PdSi₃ (space group Pmmn, orthorhombic)
functional: DFT-PBEsol
conventional cell volume (8 atoms): 117.8 Å³

Al₂O₃ (space group Cm, monoclinic)
functional: DFT (r2SCAN)
unit-cell volume: 707.0 Å³
number of formula units Z: 14

Pd₃S₈ (space group R-3, rhombohedral)
functional: DFT (r2SCAN)
unit-cell volume (hexagonal axes): 605.2 Å³
number of atoms in the cell: 33

Y4ZrN5 (space group C2/m)
functional: DFT (r2SCAN)
unit cell volume: 279.8 Å³
number of formula units Z: 2

SbXeBr₃ (space group I2₁3, cubic)
functional: r2SCAN+rVV10
cell volume (Z = 8): 1590 Å³
volume per atom: 39.74 Å³

YAlN₂ (space group P4/mmm, tetragonal)
functional: hybrid DFT (HSE06)
conventional cell volume (Z = 1): 47.72 Å³
volume per atom: 11.93 Å³

Ho₈Cr₇O₂₈(SO₄) (space group I222, orthorhombic)
functional: r2SCAN+U
unit-cell volume (96 atoms): 1236 Å³

Al₂AsP (space group R3m, rhombohedral)
functional: DFT (LDA)
unit cell volume (hexagonal axes): 510.9 Å³
number of atoms in the cell: 24
volume per atom: 21.29 Å³

La₆AlPb (space group P4/mmm, tetragonal)
functional: DFT-PBEsol
unit cell volume: 240.2 Å³
number of atoms in the cell: 8

YOs₂GeAs (space group I4mm, tetragonal)
functional: HSE03
unit cell volume: 175.6 Å³
number of formula units Z: 2

cinnabar-phase HgSe (space group P3₁21, trigonal)
functional: PET-OMAD-S (machine-learned potential)
conventional cell volume: 137.4 Å³
number of atoms in the cell: 6
volume per atom: 22.90 Å³

LiMn₂CuAs₂ (space group P-4m2, tetragonal)
functional: DFT (r2SCAN)
cell volume V (6 atoms): 102.1 Å³

Tm₅As₂O₁₀Cl (space group C2/m, monoclinic)
functional: DFT (r2SCAN)
unit cell volume (Z = 2): 494.3 Å³

MoPtNi (space group Imm2)
functional: PET-OMat-S (machine-learned potential)
unit cell volume (6 atoms): 83.48 Å³

Mg₂Cu₆C (space group Fm-3m, cubic)
functional: hybrid DFT (HSE06)
cell volume V: 457.8 Å³
number of atoms in the cell: 36
volume per atom: 12.72 Å³

NaAgCdSe₂ (space group P2/m, monoclinic)
functional: DFT (r2SCAN)
unit cell volume (Z = 2): 240.8 Å³

C3Si3N8 (space group R3)
functional: PET-OMat-S+D3(BJ) (machine-learned potential)
unit-cell volume (hexagonal axes, 42 atoms): 373.4 Å³

TaIr₂ (space group P2/m, monoclinic)
functional: r2SCAN+rVV10
unit cell volume (Z = 2): 90.53 Å³
volume per atom: 15.09 Å³

rhombohedral BiFeO₃ (space group R3c, rhombohedral)
functional: DFT-PBEsol
cell volume V (hexagonal axes, 30 atoms): 363.0 Å³

Ti₂O₃ (space group P-4m2, tetragonal)
functional: r2SCAN+rVV10
unit cell volume: 45.55 Å³
number of formula units Z: 1

SrPt₂Hg₂ (space group I4/mmm, tetragonal)
functional: DFT-PBE
unit-cell volume: 238.2 Å³
number of atoms in the cell: 10

CoPd2Ge5Sb3 (space group P1)
functional: PET-OMat-S (machine-learned potential)
cell volume (Z = 1): 226.4 Å³

TaW6Ge (space group I4/mcm)
functional: DFT (r2SCAN)
unit cell volume (32 atoms): 516.5 Å³

Pb2LaAl3O8 (space group Pn-3m)
functional: DFT (r2SCAN)
volume of the unit cell: 883.1 Å³
number of formula units Z: 4
volume per atom: 15.77 Å³

ZrBiSe (space group C2/m)
functional: DFT (r2SCAN)
volume of the conventional unit cell (Z = 4): 301.0 Å³

Cd₃SnS₂Te₂ (space group P4/mmm, tetragonal)
functional: DFT (r2SCAN)
volume of the unit cell (Z = 1): 203.8 Å³
volume per atom: 25.48 Å³

LiGaSi₂N₄ (space group P2₁, monoclinic)
functional: hybrid DFT (HSE06)
unit cell volume (16 atoms): 158.4 Å³

K₂CdZr₃S₈ (space group R3m, rhombohedral)
functional: r2SCAN+rVV10
unit cell volume (hexagonal axes, 42 atoms): 1147 Å³

MgMo₂O₄ (space group Fd-3m, cubic)
functional: r2SCAN+U+rVV10
volume of the unit cell (Z = 8): 672.0 Å³

hexagonal FeGe (space group P6/mmm)
functional: rev-vdW-DF2
unit-cell volume: 84.90 Å³
number of atoms in the cell: 6

hexagonal ZrO
functional: PET-MAD-S 1.6 (machine-learned potential)
unit-cell volume: 77.85 Å³
number of formula units Z: 3
volume per atom: 12.97 Å³

Ba₂Cd₂As₂O (space group I4/mmm, tetragonal)
functional: DFT (r2SCAN)
unit cell volume (Z = 2): 361.5 Å³
volume per atom: 25.82 Å³